Simulation summary

SrC2 (C2/m) by r2SCAN+rVV10 -> conventional cell volume 229.0 Å³, number of atoms in the cell 12
monoclinic Zn4CuRh (C2/m) by PBEsol -> volume of the conventional unit cell (Z = 2) 156.5 Å³
orthorhombic InNaK2As2 (Ibam) by r2SCAN+rVV10 -> unit cell volume 688.8 Å³, number of atoms in the cell 24
orthorhombic MnW5 (Cmmm) by HSE06 (remark: doubtful) -> unit cell volume 186.4 Å³, number of formula units Z 2
GaGe (Cmc21) by PBEsol -> unit-cell volume 168.8 Å³, number of formula units Z 4
rhombohedral YAgNa2Cl6 (R-3) by r2SCAN -> volume of the conventional unit cell (hexagonal axes) 780.6 Å³, number of formula units Z 3
Nb2TiVO8 (Cm) by LDA -> conventional cell volume (Z = 2) 294.7 Å³
hexagonal TaZr2B6 (P6/mmm) by PBEsol -> unit cell volume 87.11 Å³, number of atoms in the cell 9
monoclinic AcLiCs2Br6 (P21/c) by r2SCAN+rVV10 -> unit-cell volume (Z = 2) 729.0 Å³
cubic Ga3Ni4Mg (Im-3m) by r2SCAN -> conventional cell volume (16 atoms) 195.0 Å³
hexagonal Al3Pd2 (P63/mmc) by r2SCAN -> unit cell volume (Z = 2) 169.7 Å³, volume per atom 16.97 Å³
CaRuPtSi2 (I-4m2) by optB86b-vdW -> cell volume (10 atoms) 168.6 Å³, volume per atom 16.86 Å³